{"formula": "NiPSe3", "sg": "C2/m", "xc": "r2SCAN+rVV10", "unit-cell volume (20 atoms) [Å³]": 429.6}
{"formula": "AgCuSn2", "sg": "No. 156", "xc": "MACE-MPA-0 (machine-learned potential)", "unit-cell volume (4 atoms) [Å³]": 86.73}
{"formula": "W2NbReS8", "sg": "P3m1", "xc": "PBE+D3(BJ)", "unit-cell volume (Z = 1) [Å³]": 210.5, "volume per atom [Å³]": 17.54}
{"formula": "TaAu5", "sg": "Amm2", "xc": "EAM (force field)", "unit-cell volume [Å³]": 209.6, "number of atoms in the cell": 12}
{"formula": "TaPt3", "sg": "No. 123", "xc": "MS-PBEl", "unit-cell volume (Z = 1) [Å³]": 61.68}
{"formula": "SnSi3", "sg": "No. 122", "xc": "DFT (r2SCAN)", "unit-cell volume (16 atoms) [Å³]": 372.6, "volume per atom [Å³]": 23.29}
{"formula": "ScAlIn2O6", "sg": "No. 146", "xc": "DFT-PBEsol", "unit-cell volume (hexagonal axes) [Å³]": 335.8, "number of formula units Z": 3}
{"formula": "KNaNb2O6", "sg": "Pm", "xc": "DFT (r2SCAN)", "unit-cell volume (10 atoms) [Å³]": 127.3}
{"formula": "Hf2ZrS3", "sg": "No. 155", "xc": "MACE-MPA-0 (machine-learned potential)", "unit-cell volume (hexagonal axes, 18 atoms) [Å³]": 311.6}
{"formula": "NiAl2", "sg": "No. 12", "xc": "PET-MAD-S 1.6 (machine-learned potential)", "unit-cell volume (Z = 4) [Å³]": 159.7}
{"formula": "MnSn", "sg": "No. 191", "xc": "DFT (r2SCAN)", "unit-cell volume (6 atoms) [Å³]": 120.5, "volume per atom [Å³]": 20.08}
{"formula": "Ca2LaPt2", "sg": "No. 139", "xc": "SevenNet-l3i5 (machine-learned potential)", "unit-cell volume (10 atoms) [Å³]": 259.6}
{"formula": "GeSc4Te7", "sg": "No. 164", "xc": "rev-vdW-DF2", "unit-cell volume (Z = 1) [Å³]": 350.0}
{"formula": "NaBO2", "sg": "No. 122", "xc": "hybrid DFT (HSE06)", "unit-cell volume [Å³]": 134.9, "number of formula units Z": 4}
{"formula": "Sr2Ta2O7", "sg": "C2/m", "xc": "HSE03+SOC", "unit-cell volume (22 atoms) [Å³]": 392.3}
{"formula": "BaSrPt2Ga2Sn4", "sg": "No. 38", "xc": "AM05", "unit-cell volume [Å³]": 482.4, "number of formula units Z": 2, "volume per atom [Å³]": 24.12}
{"formula": "C8H8BrNOTe", "sg": "C2/c", "xc": "r2SCAN+rVV10", "unit-cell volume [Å³]": 1858, "number of atoms in the cell": 160, "volume per atom [Å³]": 11.61}
{"formula": "Fe2PdF6", "sg": "No. 136", "xc": "r2SCAN+U", "unit-cell volume (18 atoms) [Å³]": 230.6, "volume per atom [Å³]": 12.81}
{"formula": "Mg2InN", "sg": "No. 166", "xc": "DFT-PBEsol", "unit-cell volume (hexagonal axes) [Å³]": 201.7, "number of formula units Z": 3}
{"formula": "Hg3Br2", "sg": "No. 12", "xc": "r2SCAN+rVV10", "unit-cell volume (Z = 4) [Å³]": 570.0}
{"formula": "MgPd2Al2", "sg": "No. 164", "xc": "DFT (r2SCAN)", "unit-cell volume (5 atoms) [Å³]": 83.35}
{"formula": "Cs4MnAs2Cl12", "sg": "No. 166", "xc": "DFT-PBEsol", "unit-cell volume (hexagonal axes) [Å³]": 1627, "number of formula units Z": 3, "volume per atom [Å³]": 28.55}
{"formula": "FeGaO4", "sg": "No. 14", "xc": "DFT (r2SCAN)", "unit-cell volume [Å³]": 113.3, "number of atoms in the cell": 12}
{"formula": "LaSbTe3", "sg": "No. 11", "xc": "r2SCAN+rVV10", "unit-cell volume (40 atoms) [Å³]": 1288}